DFT results

At the DFT (PBEsol) level, Ba2NiWO6 (space group Fm-3m) shows a volume of the conventional unit cell (40 atoms) of 513.9 Å³.

According to MACE-MPA-0 (machine-learned potential), Pb3ZnHg2Te6 (space group Cmmm) has a volume of the conventional unit cell (Z = 2) of 769.1 Å³.

At the PET-OMat-S (machine-learned potential) level, Mg2SiSe4 (space group I-42m) shows a volume of the conventional unit cell of 388.2 Å³ and a number of formula units Z of 2.

At the r2SCAN meta-GGA level, geikielite (MgTiO₃) shows a volume of the conventional unit cell (hexagonal axes, 30 atoms) of 307.0 Å³.

At the DFT-LDA level, GeTaCSn (space group R3m, no. 160) shows a volume of the conventional unit cell (hexagonal axes, Z = 3) of 223.2 Å³ and a volume per atom of 18.60 Å³.

At the r2SCAN meta-GGA level, V2WMo (space group F-43m) shows a volume of the conventional unit cell (16 atoms) of 231.5 Å³.

According to r2SCAN meta-GGA, ThPd₅Cd₂ (space group Pbam, no. 55) has a volume of the conventional unit cell (16 atoms) of 290.6 Å³ and a volume per atom of 18.16 Å³.

According to DFT (PBEsol), KLaHfFeO₆ (space group F-43m, no. 216) has a volume of the conventional unit cell of 472.9 Å³ and a number of formula units Z of 4.

According to DFT (PBEsol), WMoIrPt (space group Pmmm, no. 47) has a volume of the conventional unit cell of 59.19 Å³ and a number of formula units Z of 1.

According to r2SCAN+rVV10, HgNb₂S₄ (space group R-3m, no. 166) has a volume of the conventional unit cell (hexagonal axes) of 434.5 Å³ and a number of atoms in the cell of 21.

At the DFT (PBEsol) level, Ti₂Ir₂Co₂ZnGa (space group P-4m2, no. 115) shows a volume of the conventional unit cell of 104.6 Å³ and a number of formula units Z of 1.

At the r2SCAN meta-GGA level, ZrMoN₂ (space group P-3m1, no. 164) shows a volume of the conventional unit cell (4 atoms) of 44.44 Å³.

According to DFT (PBEsol), HfZr₄Ge₃ (space group I4/mcm, no. 140) has a volume of the conventional unit cell (32 atoms) of 605.4 Å³.

According to r2SCAN meta-GGA, HfPdAgAl (space group F-43m) has a volume of the conventional unit cell of 270.4 Å³ and a number of atoms in the cell of 16.

At the r2SCAN+U level, Ru2VO4F2 (space group Pmn21) shows a volume of the conventional unit cell (Z = 2) of 198.4 Å³ and a volume per atom of 11.02 Å³.

According to HSE12+SOC, scrutinyite (PbO₂) has a volume of the conventional unit cell of 159.2 Å³, a number of formula units Z of 4 and a volume per atom of 13.27 Å³.

At the r2SCAN meta-GGA level, Ca₂SeF₂ (space group Fmmm, no. 69) shows a volume of the conventional unit cell (Z = 4) of 349.5 Å³.

According to rVV10, TaMo₂CN₂ (space group P-6m2, no. 187) has a volume of the conventional unit cell of 64.74 Å³, a number of formula units Z of 1 and a volume per atom of 10.79 Å³.

At the rev-vdW-DF2 level, Np4O4I3Br (space group I4mm) shows a volume of the conventional unit cell (24 atoms) of 558.2 Å³.

At the r2SCAN meta-GGA level, Pd₁₂CuB₄ (space group Im-3, no. 204) shows a volume of the conventional unit cell of 463.8 Å³ and a number of formula units Z of 2.

At the r2SCAN meta-GGA level, Ca₄Al₂Sb₂Se₃ (space group P6₃/mmc, no. 194) shows a volume of the conventional unit cell (22 atoms) of 598.6 Å³.

At the MACE-MPA-0 (machine-learned potential) level, ScIrRhAl (space group I-4m2) shows a volume of the conventional unit cell of 121.4 Å³ and a number of atoms in the cell of 8.

According to r2SCAN meta-GGA, Ta₂NiSi₂ (space group C2/m, no. 12) has a volume of the conventional unit cell of 279.4 Å³ and a number of atoms in the cell of 20.

According to SevenNet-0 (machine-learned potential), FeNi5O6 (space group C2/m) (remark: not the ground state) has a volume of the conventional unit cell (Z = 2) of 230.4 Å³ and a volume per atom of 9.601 Å³.

According to r2SCAN meta-GGA, Sr₃Cu₄Sn₄ (space group Immm, no. 71) has a volume of the conventional unit cell (22 atoms) of 544.5 Å³.

At the PET-OMat-S (machine-learned potential) level, ZrPtGe₂ (space group Pmc2₁, no. 26) shows a volume of the conventional unit cell of 146.8 Å³ and a number of atoms in the cell of 8.

At the PET-OMAD-S (machine-learned potential) level, Ti₃WC₂N₂ (space group R-3m, no. 166) shows a volume of the conventional unit cell (hexagonal axes, Z = 3) of 232.0 Å³.

At the WC level, Co₃Ge₂S₂ (space group R-3m, no. 166) shows a volume of the conventional unit cell (hexagonal axes, 21 atoms) of 281.8 Å³.

At the WC level, Ca₃As₂ (space group P-3m1, no. 164) shows a volume of the conventional unit cell (Z = 1) of 138.2 Å³.

According to HSE06 hybrid DFT, Ti₃Si₂O (space group C2/m, no. 12) has a volume of the conventional unit cell of 327.7 Å³, a number of formula units Z of 4 and a volume per atom of 13.66 Å³.

At the rev-vdW-DF2 level, CsBi(CO₃)₂ (space group C2/c, no. 15) shows a volume of the conventional unit cell of 624.4 Å³ and a number of atoms in the cell of 40.

At the SevenNet-l3i5 (machine-learned potential) level, PtNi2 (space group I4/mmm) shows a volume of the conventional unit cell of 76.31 Å³, a number of formula units Z of 2 and a volume per atom of 12.72 Å³.